{"compound": "W3Mo", "space_group": "No. 71", "method": "r²SCAN", "TCR at room temperature [% per K]": 0.37, "ρ(77 K) [μΩ-cm]": 0.67, "electrical resistivity ρ at room temperature of a 8 nm wire oriented along the most favourable of the three axes [μΩ-cm]": 16, "current-weighted electron mean free path at room temperature [nm]": 17, "transport relaxation time τ_tr (Drude model, 300 K) [fs]": 16, "electronic contribution to the thermal conductivity at room temperature (Wiedemann–Franz law) [W/(m·K)]": 140}
{"compound": "TiW7", "space_group": "P4/mmm", "method": "PBEsol + spin-orbit coupling", "TCR at room temperature [% per K]": 0.38, "ρ(77 K) [μΩ-cm]": 0.70, "electrical resistivity ρ at room temperature of a 8 nm wire oriented along the most favourable of the three axes [μΩ-cm]": 20, "current-weighted electron mean free path at room temperature [nm]": 23, "transport relaxation time τ_tr (Drude model, 300 K) [fs]": 24, "electronic contribution to the thermal conductivity at room temperature (Wiedemann–Franz law) [W/(m·K)]": 130}
{"compound": "L21 Cu2TiIn", "method": "r²SCAN", "TCR at room temperature [% per K]": 0.36, "ρ(77 K) [μΩ-cm]": 3.1, "electrical resistivity ρ at room temperature of a 8 nm wire oriented along the most favourable of the three axes [μΩ-cm]": 29, "current-weighted electron mean free path at room temperature [nm]": 7.0, "transport relaxation time τ_tr (Drude model, 300 K) [fs]": 13, "electronic contribution to the thermal conductivity at room temperature (Wiedemann–Franz law) [W/(m·K)]": 40}
{"compound": "Cu6AlGe", "space_group": "No. 25", "method": "r²SCAN", "TCR at room temperature [% per K]": 0.36, "ρ(77 K) [μΩ-cm]": 1.0, "electrical resistivity ρ at room temperature of a 8 nm wire oriented along the most favourable of the three axes [μΩ-cm]": 12, "current-weighted electron mean free path at room temperature [nm]": 15, "transport relaxation time τ_tr (Drude model, 300 K) [fs]": 14, "electronic contribution to the thermal conductivity at room temperature (Wiedemann–Franz law) [W/(m·K)]": 110}
{"compound": "Ni2Si", "space_group": "No. 59", "method": "r²SCAN", "TCR at room temperature [% per K]": 0.38, "ρ(77 K) [μΩ-cm]": 1.5, "electrical resistivity ρ at room temperature of a 8 nm wire oriented along the most favourable of the three axes [μΩ-cm]": 20, "current-weighted electron mean free path at room temperature [nm]": 13, "transport relaxation time τ_tr (Drude model, 300 K) [fs]": 23, "electronic contribution to the thermal conductivity at room temperature (Wiedemann–Franz law) [W/(m·K)]": 63}
{"compound": "YSn2", "space_group": "No. 63", "method": "r²SCAN", "TCR at room temperature [% per K]": 0.35, "ρ(77 K) [μΩ-cm]": 4.1, "electrical resistivity ρ at room temperature of a 8 nm wire oriented along the most favourable of the three axes [μΩ-cm]": 29, "current-weighted electron mean free path at room temperature [nm]": 8.3, "transport relaxation time τ_tr (Drude model, 300 K) [fs]": 9.3, "electronic contribution to the thermal conductivity at room temperature (Wiedemann–Franz law) [W/(m·K)]": 35}
{"compound": "Zr3In", "space_group": "No. 221", "method": "r²SCAN", "TCR at room temperature [% per K]": 0.35, "ρ(77 K) [μΩ-cm]": 6.1, "electrical resistivity ρ at room temperature of a 8 nm wire oriented along the most favourable of the three axes [μΩ-cm]": 54, "current-weighted electron mean free path at room temperature [nm]": 4.6, "transport relaxation time τ_tr (Drude model, 300 K) [fs]": 9.9, "electronic contribution to the thermal conductivity at room temperature (Wiedemann–Franz law) [W/(m·K)]": 21}
{"compound": "rock-salt YSe", "space_group": "No. 225", "method": "r²SCAN", "TCR at room temperature [% per K]": 0.34, "ρ(77 K) [μΩ-cm]": 8.2, "electrical resistivity ρ at room temperature of a 8 nm wire oriented along the most favourable of the three axes [μΩ-cm]": 47, "current-weighted electron mean free path at room temperature [nm]": 2.9, "transport relaxation time τ_tr (Drude model, 300 K) [fs]": 3.0, "electronic contribution to the thermal conductivity at room temperature (Wiedemann–Franz law) [W/(m·K)]": 19}
{"compound": "Hf2C", "space_group": "No. 227", "method": "r²SCAN", "TCR at room temperature [% per K]": 0.40, "ρ(77 K) [μΩ-cm]": 4.4, "electrical resistivity ρ at room temperature of a 8 nm wire oriented along the most favourable of the three axes [μΩ-cm]": 55, "current-weighted electron mean free path at room temperature [nm]": 11, "transport relaxation time τ_tr (Drude model, 300 K) [fs]": 20, "electronic contribution to the thermal conductivity at room temperature (Wiedemann–Franz law) [W/(m·K)]": 24}
{"compound": "ErPdAl", "space_group": "No. 62", "method": "r²SCAN", "TCR at room temperature [% per K]": 0.36, "ρ(77 K) [μΩ-cm]": 5.1, "electrical resistivity ρ at room temperature of a 8 nm wire oriented along the most favourable of the three axes [μΩ-cm]": 33, "current-weighted electron mean free path at room temperature [nm]": 7.5, "transport relaxation time τ_tr (Drude model, 300 K) [fs]": 13, "electronic contribution to the thermal conductivity at room temperature (Wiedemann–Franz law) [W/(m·K)]": 27}
{"compound": "Ti3TaC4", "space_group": "No. 221", "method": "r²SCAN", "TCR at room temperature [% per K]": 0.50, "ρ(77 K) [μΩ-cm]": 0.90, "electrical resistivity ρ at room temperature of a 8 nm wire oriented along the most favourable of the three axes [μΩ-cm]": 21, "current-weighted electron mean free path at room temperature [nm]": 9.7, "transport relaxation time τ_tr (Drude model, 300 K) [fs]": 13, "electronic contribution to the thermal conductivity at room temperature (Wiedemann–Franz law) [W/(m·K)]": 52}
{"compound": "Sn4As3", "space_group": "R-3m", "method": "PBEsol + spin-orbit coupling", "TCR at room temperature [% per K]": 0.35, "ρ(77 K) [μΩ-cm]": 3.4, "electrical resistivity ρ at room temperature of a 8 nm wire oriented along the most favourable of the three axes [μΩ-cm]": 30, "current-weighted electron mean free path at room temperature [nm]": 9.7, "transport relaxation time τ_tr (Drude model, 300 K) [fs]": 9.2, "electronic contribution to the thermal conductivity at room temperature (Wiedemann–Franz law) [W/(m·K)]": 40}
{"compound": "IrGe", "space_group": "No. 62", "method": "PBEsol + spin-orbit coupling", "TCR at room temperature [% per K]": 0.35, "ρ(77 K) [μΩ-cm]": 9.1, "electrical resistivity ρ at room temperature of a 8 nm wire oriented along the most favourable of the three axes [μΩ-cm]": 30, "current-weighted electron mean free path at room temperature [nm]": 2.8, "transport relaxation time τ_tr (Drude model, 300 K) [fs]": 5.5, "electronic contribution to the thermal conductivity at room temperature (Wiedemann–Franz law) [W/(m·K)]": 17}
{"compound": "Pd5SnP", "space_group": "No. 123", "method": "PBEsol + spin-orbit coupling", "TCR at room temperature [% per K]": 0.36, "ρ(77 K) [μΩ-cm]": 3.5, "electrical resistivity ρ at room temperature of a 8 nm wire oriented along the most favourable of the three axes [μΩ-cm]": 34, "current-weighted electron mean free path at room temperature [nm]": 9.1, "transport relaxation time τ_tr (Drude model, 300 K) [fs]": 13, "electronic contribution to the thermal conductivity at room temperature (Wiedemann–Franz law) [W/(m·K)]": 38}